Calculated properties

Q: What does r²SCAN with HSE06 band edges give for a Mo antisite on the La site (Mo_La) in tetragonal La2MoO6 (I41/acd, tetragonal)?
A: The emission linewidth at 300 K for hole capture by the +2 charge state is 0.67 eV.

Q: What does r²SCAN+rVV10 with HSE06 band edges give for P-site O (O_P) in orthorhombic Ba2In5P5 (Pnma, orthorhombic) (on the 4c site with fractional coordinates (0.38, 0.25, 0.51))?
A: The emission linewidth at 300 K for hole capture by the 0 charge state is 0.22 eV.

Q: What does r²SCAN with HSE06 band edges give for Li on Ca's site in CaZrGeO5 (P-1) (remark: further charges may be stable)?
A: The full width at half maximum of the emission band at 300 K for electron capture at charge 0 is 0.77 eV.

Q: What does r²SCAN with HSE06 band edges give for an O interstitial (O_i) in triclinic Li2O7W2 (P-1, triclinic)?
A: The emission linewidth at 300 K for hole capture by the -2 charge state is 0.68 eV.

Task: estimate the r²SCAN with HSE06 band edges result for a vacant O site (Va_O) in rock-salt BaO (Fm-3m, cubic) (remark: further charges may be stable).
Answer: emission linewidth at 300 K for hole capture by the +1 charge state 0.44 eV

Task: estimate the r²SCAN+rVV10 with HSE06 band edges result for Sr vacancy in Sr4SbAsO (I4mm) (site 4b at 0 0.5 0.16) (remark: further charges may be stable).
Answer: full width at half maximum of the emission band at 300 K for electron capture at charge -1 0.32 eV

Q: What does r²SCAN with HSE06 band edges give for a vacant O site (Va_O) in orthorhombic GaLaO5Sr2 (Fmmm, orthorhombic) (Wyckoff position 8e at (0.25, 0.25, 0)) (remark: further charges may be stable)?
A: The emission linewidth at 300 K for hole capture by the +1 charge state is 0.58 eV.

Q: What does r²SCAN with HSE06 band edges give for a Hf antisite on the Si site (Hf_Si) in hexagonal BaHfO9Si3 (P-6c2, hexagonal)?
A: The full width at half maximum of the emission band at 300 K for electron capture at charge +1 is 0.80 eV.

Task: estimate the r²SCAN with HSE06 band edges result for an O interstitial (O_i) in monoclinic BaO3Sn2 (C2/c, monoclinic) (remark: further charges may be stable).
Answer: emission linewidth at 300 K for hole capture by the -2 charge state 0.40 eV

Q: What does r²SCAN+rVV10 with HSE06 band edges give for Cd-site Fe (Fe_Cd) in cubic ordered Hg0.25Cd0.75Te (P-43m, cubic)?
A: The full width at half maximum of the emission band at 300 K for electron capture at charge +1 is 0.21 eV.

Q: What does r²SCAN+rVV10 with HSE06 band edges give for a vacant Zn site (Va_Zn) in tetragonal Se4SnZn2 (I-4, tetragonal) (2a site at (0, 0, 0)) (remark: further charges may be stable)?
A: The full width at half maximum of the emission band at 300 K for electron capture at charge -1 is 0.30 eV.

Task: estimate the r²SCAN with HSE06 band edges result for P on S's site in wurtzite ZnS (P63mc).
Answer: full width at half maximum of the emission band at 300 K for electron capture at charge 0 0.28 eV